At the DFT-r2SCAN level, the Ag-Au-Ga compound Ag$_5$Au$_{12}$Ga$_2$ [C2/m] shows an electronic density of states N(E$_F$) with SO coupling of 0.25 per eV per atom.